Computed values

At the DFT-LDA level, a (001)-oriented WMo2Si6 surface (space group Fmmm, No. 69) (13.6 Å film) (remark: doubtful: it includes the strain energy of another functional's geometry) shows a surface energy of 2.51 J/m².
According to r2SCAN+rVV10, a (001)-oriented EuHfF7 surface (space group P21, No. 4) has a surface energy of 0.38 J/m².
According to r2SCAN meta-GGA, a (10-10)-oriented Nb2FeAl3 surface (space group P63/mmc, No. 194) has a surface energy of 2.09 J/m².
According to r2SCAN+rVV10, a (100)-oriented Tl4In2Se5 surface (space group Pna21, No. 33) (remark: perhaps lowered by a distortion) has a surface energy of 0.42 J/m².
At the r2SCAN meta-GGA level, a (112)-oriented Ni3Pt surface (space group I4/mmm, No. 139) (outermost layer Ni3Pt, subsurface Ni3Pt) shows a surface energy of 1.88 J/m².
At the r2SCAN meta-GGA level, a (111)-oriented La2Zr2O7 surface (space group Fd-3m, No. 227) shows a surface energy of 1.11 J/m².
At the r2SCAN meta-GGA level, a (10-10)-oriented RuSi3B4C3 surface (space group P3m1, No. 156) shows a surface energy of 2.42 J/m².
At the r2SCAN meta-GGA level, a (213)-oriented AgGaI4 surface (space group I-4, No. 82) shows a surface energy of 0.10 J/m².
At the r2SCAN meta-GGA level, the (201) surface of Sr2BeSi2O7 (space group P-421m) shows a surface energy of 0.99 J/m².
At the r2SCAN meta-GGA level, a (010)-oriented NaInW2O8 surface (space group P2/c, No. 13) (outermost layer 4 O, subsurface NaIn) shows a surface energy of 0.49 J/m².
According to r2SCAN meta-GGA, a (001)-oriented Ba2SiS4 surface (space group Pnma, No. 62) has a surface energy of 0.27 J/m².
At the r2SCAN meta-GGA level, a (001)-oriented LiZr2N3 surface (space group Cmcm, No. 63) shows a surface energy of 1.09 J/m².
According to r2SCAN+rVV10, a (110)-oriented Rb2Li2HfTe4 surface (space group C222, No. 21) has a surface energy of 0.33 J/m².
According to MACE-MPA-0 (machine-learned potential), the (010) surface of HfGeO4 (space group Cmmm) (6.6 Å film) has a surface energy of 0.81 J/m².
At the r2SCAN+rVV10+SOC level, a (100)-oriented Fr2HgF2Cl2 surface (space group I4/mmm, No. 139) (9.9 Å film) (remark: doubtful: it includes the strain energy of another functional's geometry) shows a surface energy of 0.29 J/m².
At the r2SCAN meta-GGA level, a (0001)-oriented Zr2Te surface (space group P63/mmc, No. 194) shows a surface energy of 1.09 J/m².
At the DFT (PBEsol) level, a (110)-oriented Pt2Al3Si surface (space group Pn-3m, No. 224) shows a surface energy of 1.55 J/m².
At the r2SCAN meta-GGA level, a (010)-oriented CaLaGa3OS6 surface (space group P21, No. 4) shows a surface energy of 0.74 J/m².
At the r2SCAN+rVV10 level, a (010)-oriented Zn5Te4S surface (space group Imm2, No. 44) (outermost layer Zn, subsurface Te, Te, Zn and ZnS) shows a surface energy of 0.49 J/m².
At the PET-OMat-S (machine-learned potential) level, a (110)-oriented rocksalt DyS surface (7.8 Å film) (remark: not the ground state) shows a surface energy of 0.86 J/m².
At the r2SCAN meta-GGA level, the (061) surface of YCoSi2 (space group Cmcm) (no spin) shows a surface energy of 1.68 J/m².
At the r2SCAN meta-GGA level, a (110)-oriented MnFe2Co3 surface (space group P4/mmm, No. 123) shows a surface energy of 2.71 J/m².
At the r2SCAN meta-GGA level, the (010) surface of V2RuB2 (space group Cmmm) shows a surface energy of 3.51 J/m².
According to r2SCAN+rVV10, a (021)-oriented AlICl2 surface (space group C2/m, No. 12) has a surface energy of 0.08 J/m².
According to r2SCAN meta-GGA, a (301)-oriented Mg2Pb surface (space group P42/mnm, No. 136) (remark: perhaps lowered by a distortion) has a surface energy of 0.39 J/m².
At the r2SCAN meta-GGA level, a (10-10)-oriented Ba9Sn3N2 surface (space group P-3m1, No. 164) (outermost layer a half layer of BaSn, subsurface 2 Ba) shows a surface energy of 0.48 J/m².
According to r2SCAN meta-GGA, a (221)-oriented Cu3Au-type TiPt3 surface has a surface energy of 2.17 J/m².
According to r2SCAN+rVV10, a (11-22)-oriented K2TeO3 surface (space group P-3, No. 147) (remark: perhaps lowered by a distortion) has a surface energy of 0.41 J/m².
At the r2SCAN meta-GGA level, the (001) surface of Mg4ThTi5O16 (space group Cm) (remark: may be polar) shows a surface energy of 0.90 J/m².
According to r2SCAN meta-GGA, a (111)-oriented CaCuGe2 surface (space group Cmcm, No. 63) has a surface energy of 0.84 J/m².
According to r2SCAN meta-GGA, a (110)-oriented Ag4HgGe2S7 surface (space group Cc, No. 9) has a surface energy of 0.29 J/m².
At the r2SCAN meta-GGA level, a (211)-oriented CaTbFeCoSi4 surface (space group P21/m, No. 11) shows a surface energy of 1.27 J/m².